{"formula": "spinel Ni3O4", "xc": "r2SCAN", "energy above hull [meV/atom]": 0.0, "cohesive energy [eV/atom]": 4.74, "states at Fermi level [per eV per atom]": 0.45, "unenhanced Sommerfeld coefficient [mJ/(mol K²)]": 7.42, "density [g/cm³]": 5.98}
{"formula": "Rh2NaGeAs", "sg": "I4mm", "xc": "r2SCAN", "energy above hull [meV/atom]": 0.0, "cohesive energy [eV/atom]": 4.34, "states at Fermi level [per eV per atom]": 0.26, "unenhanced Sommerfeld coefficient [mJ/(mol K²)]": 3.10, "density [g/cm³]": 7.08}